When ZnCoLa2Sb in No. 123 is calculated with r2SCAN+rVV10 (remark: metallic, and in good metals electrons carry most of the heat), the K/μ is 1.91, the P-wave velocity VP is 4.09 km s⁻¹, the transverse speed of sound is 2.27 km s⁻¹, the mean acoustic wave velocity is 2.53 km s⁻¹, the Debye temperature is 258 K and the amorphous limit of the lattice thermal conductivity is 0.56 W/(m·K).
When In4MnZnSe8 in No. 81 is calculated with r2SCAN+rVV10, the Vzz(Zn) is -0.177 ×10²¹ V/m², the Zn quadrupolar asymmetry parameter ηQ is 0.01, the magnitude of the Zn quadrupole coupling constant is 0.521 MHz, the highest Zn NQR frequency is 0.156 MHz, the Vzz(Mn) is -0.54 ×10²¹ V/m² and the Mn quadrupolar asymmetry parameter ηQ is 0.01.
We ran PET-OMAD-S (machine-learned potential) on HfCuScS4 in No. 74 and found that its bulk modulus B0 is 85 GPa.
We ran r2SCAN+rVV10 on RbAc2AgS4 in Cmcm and found that its formation energy per atom is -1.92 eV per atom.
We ran r2SCAN+rVV10 on C12H10CuN4O4 in P21/c and found that its average Bader charge of Cu is 1.17 e, its average Bader charge of C is 0.03 e, its average Bader charge of O is -0.63 e, its average Bader charge of N is 0.02 e and its average Bader charge of H is 0.09 e.
We ran DFT (PBEsol) on Rh2VMn in No. 123 (4 + 4 superlattice) (remark: doubtful) and found that its D(E) averaged from about 0.4 eV below to about 0.4 eV above EF is 1.217 states/eV per atom and its maximum site-projected spin moment is 3.013 μB.
We ran r2SCAN meta-GGA on Ca3Ni2Zn7 in R-3m and found that its mean atoms-in-molecules (AIM) basin volume for Ca is 14.3 Å^3, its mean atoms-in-molecules (AIM) basin volume for Ni is 15.8 Å^3 and its mean atoms-in-molecules (AIM) basin volume for Zn is 19.3 Å^3.
When a (10-10)-oriented CoCe2Si3 surface in No. 191 (terminated by a half layer of Ce over 2 Si) is calculated with r2SCAN meta-GGA, the specific surface energy is 1.65 J/m^2.
When ScKSe4 in No. 125 is calculated with r2SCAN+rVV10, the effective mass of conduction electrons within the a–b plane is 0.45 m_0 and the conduction-band effective mass along c is 7.3 m_0.
When electrons in Hf2TiPd4As4 in Pm is calculated with r2SCAN + SOC (remark: The undoped crystal's own electrons and holes change the coefficient by 10 μV/K or more up to 10²⁰ per cm³ at 300 K, up to 10²¹ at 600 K and up to 10²¹ at 900 K, and the second set's often at heavier doping and lower temperature too. Those values, of which some even have their sign reversed, hang on the overlap, and on giving electrons and holes the same relaxation time. r2SCAN can close a real gap. HSE06 gives these bands no gap), the S at carrier concentration 1e+18 cm⁻³ and T = 300 K is 4 μV K⁻¹, the S at carrier concentration 1e+19 cm⁻³ and T = 300 K is 2 μV K⁻¹, the S at carrier concentration 1e+20 cm⁻³ and T = 300 K is -11 μV K⁻¹ and the S at carrier concentration 1e+21 cm⁻³ and T = 300 K is -39 μV K⁻¹.
When Sn2ZnBeAs4 in No. 82 is calculated with r2SCAN meta-GGA (remark: signs depend on the cell's orientation), the ionic contribution to the Pockels coefficient r63 is 0.57 pm/V, the ionic contribution to the Pockels coefficient r41 is 0.81 pm/V, the ionic contribution to the Pockels coefficient r51 is 0.06 pm/V and the ionic contribution to the Pockels coefficient r13 is -0.06 pm/V.
When the S vacancy (V_S) in SnHgAg2S4 in No. 121 is calculated with DD-RSH-CAM (remark: further charges may be stable), the (2+/0) thermodynamic transition level above the valence band edge is 0.54 eV and the (2+/0) thermodynamic transition level below the conduction band edge is 0.67 eV.